Calculated properties

SrAgZn2Al (space group Imm2, No. 44) by LDA → unit cell volume 197.9 Å³, number of atoms in the cell 10, volume per atom 19.79 Å³
Mo3W3Sn2 (space group R-3, No. 148) by HSE12 → unit cell volume (hexagonal axes) 784.6 Å³, number of atoms in the cell 48, volume per atom 16.35 Å³
Li2Se2 (space group P6_3/mmc, No. 194) by r2SCAN+D4 → unit cell volume (8 atoms) 153.6 Å³, volume per atom 19.20 Å³
In3P2Sb (space group Cmc21) by r2SCAN → unit cell volume 687.4 Å³, number of formula units Z 4
NaCaCoH6 (space group F-43m, No. 216) by PBEsol → unit cell volume 328.7 Å³, number of formula units Z 4
Y2AuPd (space group Fm-3m, No. 225) by vdW-DF3-opt2 → unit cell volume (Z = 4) 350.8 Å³
Hg13Cd2As8Cl12 (space group P2_1/c, No. 14) by r2SCAN+rVV10 → unit cell volume (70 atoms) 1810 Å³, volume per atom 25.86 Å³
Sc3In (space group Pm-3m) by r2SCAN → unit cell volume (4 atoms) 92.63 Å³